Calculated properties

At the r2SCAN level, Sc2Ir2Zn [C2/c] shows a ratio of absorption cross-section to particle volume for a small sphere suspended in water at wavelengths of 400 to 700 nm of 12 μm²/μm³ and a ratio of absorption cross-section to particle volume for a small sphere suspended in water at wavelengths of 700 to 1350 nm of 4.8 μm²/μm³.
At the r2SCAN level, RhCmO3 [Pnma] shows a theoretical smallest valence-to-conduction band separation at the same k-point of 0.97 eV.
At the r2SCAN+rVV10 shifted to the HSE06 gap level, CuBi2AgSe4 [Pmn21] shows a static index of refraction (electronic only) of 3.33, an ε_inf of 11.1, a refractive index at a wavelength of 589 nm of 4.08, a birefringence Δn at long wavelengths of 0.373, a double refraction for 589 nm light of 0.400 and a direct absorption onset at α = 1 μm⁻¹ of 1.27 eV.
According to r2SCAN+U, Mo2TiSr3O9 [C2] has a stiffness coefficient c46 of -18.9 GPa.
At the PBEsol level, wurtzite ZnTe (uniaxial strain ∥ [11-20]: +0.75%) shows a lowest q = 0 optical phonon frequency ν_opt (minus sign if imaginary) of 42.18 cm⁻¹, a mean κ_lat (T = 300 K) of 17.26 W m⁻¹ K⁻¹, a κ_lat ⊥ c at 300 K of 17.10 W m⁻¹ K⁻¹, a c-axis lattice thermal conductivity at 300 K of 17.59 W m⁻¹ K⁻¹ and an isotropic average of the lattice thermal conductivity tensor at 300 K in the absence of isotopic disorder of 17.89 W m⁻¹ K⁻¹. Experiment gives unstrained ZnTe (F-43m) a thermal conductivity of 0.18 W/(cm K) (300 K, lattice part).
At the r2SCAN level, SnCuCsF6 [P312] shows an electron DOS mass mde of 0.70 mₑ, an effective DOS Nc (T = 300 K) of 1.5e+19 cm^-3, an energy separation to the next conduction band of 3.36 eV and an energy separation ΔE to the next valence band of 0.00 eV.
At the r2SCAN level, Nd2CuS2O14Te2 [P-1] shows an rms vibrational amplitude of Nd in the a direction at 298 K of 0.085 angstrom, an RMS atomic displacement (Nd, b axis, 298 K) of 0.078 angstrom, a Nd c-axis RMS displacement at 298 K of 0.084 angstrom, an rms vibrational amplitude of Cu in the a direction at 298 K of 0.075 angstrom, an RMS atomic displacement (Cu, b axis, 298 K) of 0.105 angstrom and a Cu c-axis RMS displacement at 298 K of 0.096 angstrom.
At the r2SCAN level, HfRhAuZn [I-4m2] shows a CIE 1976 lightness of 79, a CIELAB a* (+ red, − green) of -3, a CIELAB b* (+ yellow, − blue) of 7 and a CIELAB chroma C* of 8.
At the r2SCAN with HSE06 band edges level, an As_i center in Al3InAs4 [P-43m] (in the growth environment that most promotes this defect) (remark: further charges may be stable) shows a defect formation energy ΔHD,q (q = +3, EF = EV) of 2.40 eV, a defect formation energy ΔHD,q (q = +2, EF = EV) of 2.63 eV, a defect formation energy ΔHD,q (q = +1, EF = EV) of 2.07 eV, a defect formation energy ΔHD,q (q = 0, EF = EV) of 3.32 eV and a defect formation energy ΔHD,q (q = -1, EF = EV) of 4.53 eV.
At the PBEsol level, In2AlGa3As4Sb2 [Cm] shows a theoretical band gap Eg of 0.00 eV.
According to PET-OMAD-S (machine-learned potential), InCdPSe [R3m] has a lowest q = 0 optical phonon frequency ν_opt (minus sign if imaginary) of 42.75 cm⁻¹, a mean κ_lat (T = 300 K) of 11.11 W m⁻¹ K⁻¹, a κ_lat ⊥ c at 300 K of 10.91 W m⁻¹ K⁻¹, a c-axis lattice thermal conductivity at 300 K of 11.50 W m⁻¹ K⁻¹ and an isotropic average of the lattice thermal conductivity tensor at 300 K in the absence of isotopic disorder of 11.29 W m⁻¹ K⁻¹.
According to r2SCAN+rVV10, Ba4Pd2CuZn [P-6m2] (remark: metallic, and in good metals electrons carry most of the heat) has a B/G of 2.65, a longitudinal acoustic velocity of 2.38 km s⁻¹, a transverse sound velocity of 1.19 km s⁻¹, a vm of 1.34 km s⁻¹, a Debye temp. of 120 K and a minimum lattice thermal conductivity κ_min of 0.24 W m⁻¹ K⁻¹.
According to r2SCAN+rVV10, Fm-3m Mg2Si(110) on Pm-3m CsHgF3(110) has a work of separation of 2.67 J/m² and a smallest cross-interface atomic separation of 1.89 angstrom.
According to r2SCAN+rVV10, PuNaCl6 [P-31m] has a net magnetization of 0.00 Bohr magnetons per atom.
According to r2SCAN, Au3Fe [P4/mmm] has an electronic density of states at the Fermi level N(EF) of 0.47 per eV per atom.
According to r2SCAN, MgO [P42/mnm] has a ΔE_hull of 140 meV per atom, a cohesive energy of 5.11 eV/atom and a calculated density of 2.71 g/cm³. In the lab, MgO (Fm-3m) shows a cohesive energy of 5.182 eV per atom. In the lab, MgO (periclase, Fm-3m) shows a density of 3.58 g/cm³ (298 K).